Q: What does r²SCAN+U give for Fe3VO6 in No. 1?
A: The unit-cell volume is 218.0 Å³ and the number of atoms in the cell is 20.

Task: estimate the GGA-PBEsol result for TiNbCu2 in No. 47.
Answer: unit-cell volume (Z = 1) 56.21 Å³ and volume per atom 14.05 Å³

Q: What does GGA-PBE give for MoGe2 in Pnma?
A: The unit-cell volume is 192.5 Å³ and the number of formula units Z is 4.

Task: estimate the HSE result for Cs2PbCl2Br2 in No. 139.
Answer: unit-cell volume (Z = 2) 590.8 Å³

Q: What does GGA-PBEsol give for pentavanadium trisilicide (V5Si3) in No. 193?
A: The unit-cell volume (16 atoms) is 206.0 Å³ and the volume per atom is 12.87 Å³.

Task: estimate the PW91 result for VCoSi in No. 216.
Answer: unit-cell volume (Z = 4) 159.8 Å³ and volume per atom 13.32 Å³

Q: What does PET-MAD-S 1.6 (machine-learned potential) give for AgGe2P3 in No. 9?
A: The unit-cell volume (24 atoms) is 506.5 Å³ and the volume per atom is 21.10 Å³.

Task: estimate the PBEsol+D3(BJ) result for SrGaPO in No. 156.
Answer: unit-cell volume (Z = 1) 76.16 Å³

Task: estimate the GGA-PBE result for Th2GeS in No. 129.
Answer: unit-cell volume 206.9 Å³ and number of atoms in the cell 8

Task: estimate the GGA-PBEsol result for copper dialuminide (CuAl2) in No. 65.
Answer: unit-cell volume (12 atoms) 170.9 Å³

Task: estimate the PET-OMAD-S (machine-learned potential) result for Nb3Ru in No. 63.
Answer: unit-cell volume (16 atoms) 261.7 Å³

Task: estimate the r²SCAN result for Fe4Al3Si in No. 123.
Answer: unit-cell volume 94.88 Å³ and number of formula units Z 1